Calculated properties

| Formula | Symmetry | Functional | Result |
|---|---|---|---|
| Ta3C2 | P63/mmc | DFT-PBEsol | volume of the conventional unit cell (10 atoms) 130.6 Å³; volume per atom 13.06 Å³ |
| Al$_{5}$Ag$_{38}$Ta$_{8}$Sc$_{29}$ | #121 | DFT (r2SCAN) | unit cell volume (Z = 8) 12190 Å³; volume per atom 19.05 Å³ |
| CuAu-I ordered GaInAs$_{2}$ | - | DFT (LDA) | volume of the conventional unit cell 100.6 Å³; number of formula units Z 1 |
| B2 RuV | - | DFT (r2SCAN) | unit-cell volume (2 atoms) 26.62 Å³ |
| ordered Cd$_{0.25}$Hg$_{0.5}$Zn$_{0.25}$Te | #38 | BEEF-vdW | volume of the conventional unit cell (16 atoms) 575.0 Å³; volume per atom 35.94 Å³ |
| Sn$_{3}$TiS$_{7}$Te | #160 | SevenNet-0 (machine-learned potential) | unit cell volume (hexagonal axes, Z = 3) 872.7 Å³ |
| NiK$_{2}$F$_{6}$ | #225 | DFT-PBEsol | volume of the unit cell (Z = 4) 527.3 Å³ |
| SbBO$_{3}$ | #9 | r2SCAN+rVV10 | unit cell volume 273.6 Å³; number of atoms in the cell 20 |
| Sc2Se3 | Fddd | hybrid DFT (HSE06) | cell volume (80 atoms) 1938 Å³ |
| Ag$_{4}$S$_{2}$F | #63 | DFT (r2SCAN) | cell volume V 497.8 Å³; number of formula units Z 4; volume per atom 17.78 Å³ |
| Ag2InGaO4 | C2/m | DFT (r2SCAN) | cell volume V 213.3 Å³; number of atoms in the cell 16 |
| SrSiTeO6 | P312 | DFT (r2SCAN) | cell volume 115.3 Å³; number of formula units Z 1; volume per atom 12.81 Å³ |